hexagonal Mn3ScGe2 (P6_3/mmc) | r²SCAN | average interband ε₂ between 800 and 2500 nm 25
F-43m AgI(110) on I-42d ZnSnSb2(110) | r²SCAN+rVV10 | interfacial separation energy per unit area 0.69 J/m² | distance between the closest film and substrate atoms 2.64 Å | interfacial dipole 0.40 eV
rhombohedral Al2PtLi2 (0001) (R-3m) | GGA-PBEsol | work function 2.7 eV
GaAl2PBi2 (Imm2) | PET-MAD-S 1.6 (machine-learned potential) (remark: without LO-TO splitting) | highest optical phonon frequency at Γ 407 cm^-1
Be7O6S (R3) | r²SCAN | mass density 2.92 g/cc | signed distance to the hull of all other phases (positive above) 166 meV atom⁻¹ | cohesive energy of the solid 5.89 eV per atom
trigonal Zn2RbF6 (P-31m) | r²SCAN | Zn quadrupolar coupling magnitude 2.71 MHz | Zn NQR frequency ν_NQR (highest line) 0.813 MHz | electric field gradient V_zz at F 11.2 ×10²¹ V/m² | F-site field-gradient asymmetry parameter 0.57
ZnCoF6 (R-3) | HSE | calculated band gap 2.4 eV
SrMn3O4 (Cm) | r²SCAN+U | largest atomic magnetic moment 4.03 μB | J_s 0.00 T | energy of the lowest non-ferromagnetic order relative to the ferromagnetic state -167 meV per magnetic atom
YNb3Al8 (R3m) | HSE | density of states within about 0.4 eV of the Fermi energy 0.361 states/eV per atom
La8CoRhPd2 (P2/m) | r²SCAN | Drude plasma energy ħΩ_p 2.31 eV | rms Fermi velocity ⟨v_F²⟩^(1/2) 2.84 ×10⁵ m/s | resistivity–mean free path product (ρλ) 28.0 ×10⁻¹⁶ Ω m² | minimum plasma energy ħω_p 2.08 eV | maximum plasma frequency 2.70 eV | resistivity scaling figure of merit ρλ for the best axis 20.9 ×10⁻¹⁶ Ω m²
I-42d ZnGeP2(101) on I-42d CuInS2(101), fit 2 | r²SCAN+rVV10 with HSE06 band edges (remark: this method missed its lab check) | ΔE_v (ZnGeP2 relative to CuInS2) 0.38 eV | ΔE_c (ZnGeP2 relative to CuInS2) 1.06 eV
hexagonal tungsten monoboride (P6_3/mmc) | time-dependent r²SCAN | main peak position of the TDDFT energy-loss function 26.3 eV
bixbyite indium(III) oxide (Ia-3), Ga-Ga pair (Ga_In–Ga_In) | HSE | total magnetic moment in charge state +1 1 μB | total magnetic moment in charge state 0 0 μB
K2Tl3NpS6 (C2/m) | r²SCAN+rVV10 | average partial charge on potassium by Bader partitioning 0.81 e | average partial charge on thallium by Bader partitioning 0.61 e | average partial charge on neptunium by Bader partitioning 1.97 e | average partial charge on sulfur by Bader partitioning -0.90 e
tetragonal Pt3PdHf2 (P4mm) | r²SCAN | orbital-resolved DOS at E_F for Hf 5d (eV⁻¹ per Hf atom) 0.83 | orbital-resolved DOS at E_F for Pd 4d (eV⁻¹ per Pd atom) 0.15 | orbital-resolved DOS at E_F for Pt 5d (eV⁻¹ per Pt atom) 0.20
trigonal VCrRbO3F3 (P3) | r²SCAN+U | atomic volume 16 A^3/atom